According to r2SCAN+rVV10, Fm-3m LaH2(111) on Fm-3m CaF2(111) has a d_min (film–substrate) of 2.37 Å and an interfacial dipole energy of 0.40 eV.
According to r2SCAN+rVV10, tetragonal Ti5Si4 (001) on half-Heusler HoAuSn (100) has a d_min (film–substrate) of 2.50 Å and an interfacial dipole energy of -0.44 eV.
According to r2SCAN+rVV10, Pm-3m NbIr3(100) on Cm B4C(010) has a d_min (film–substrate) of 2.08 Å.
According to r2SCAN+rVV10, orthorhombic BaBr2 (001) on trigonal SiO2 (10-10) has a d_min (film–substrate) of 2.26 Å.
At the r2SCAN+rVV10 level, L12 ScRh3 (111) on trigonal HfS2 (0001) shows a d_min (film–substrate) of 2.29 Å and an interfacial dipole energy of -0.91 eV.
According to r2SCAN+rVV10, cubic CaSe (100) on cubic C (100), coincidence cell 3 has a d_min (film–substrate) of 2.04 Å.
According to r2SCAN+rVV10, trigonal PtSe2 (0001) on cubic CdTe (110) has a d_min (film–substrate) of 3.32 Å and an interfacial dipole energy of 0.172 eV.
At the r2SCAN+rVV10 level, P6/mmm ThNi2(0001) on P42/nmc ZrO2(101) shows a d_min (film–substrate) of 1.91 Å and an interfacial dipole energy of 0.84 eV.
According to r2SCAN+rVV10, chalcopyrite MgGeP2 (001) on tetragonal BaTiO3 (100) has a d_min (film–substrate) of 1.69 Å.
According to r2SCAN+rVV10, fcc Au (110) on orthorhombic K2S3 (100), coincidence cell 2 has a d_min (film–substrate) of 2.40 Å and an interfacial dipole energy of 0.695 eV.
At the r2SCAN+rVV10 level, cubic TaC (100) on rhombohedral CaCN2 (01-12) shows a d_min (film–substrate) of 2.35 Å and an interfacial dipole energy of 0.93 eV.
At the r2SCAN+rVV10 level, P63/mmc TaS2(0001) on R-3 MgPSe3(0001) shows a d_min (film–substrate) of 3.46 Å and an interfacial dipole energy of 0.172 eV.